Calculated properties

MACE-MPA-0+D3(BJ) (machine-learned potential) predicts that SbAsI6 in R3 has a bulk modulus of 12 GPa.
PBE predicts that a homoepitaxial Ag(100) film grown at 300 K and 0.5 ML/s has a terrace barrier of 0.434 eV and a descent barrier of 0.500 eV.